r²SCAN run on Hf6ScLu7N14 (P1, No. 1), neutral Va_{N} finished: change of the net moment by a vacancy = 0.00 μB
r²SCAN+rVV10 run on Na3GeTe3 (P21/c, No. 14), neutral Va_{Te} finished: change of the net moment by a vacancy = 0.00 μB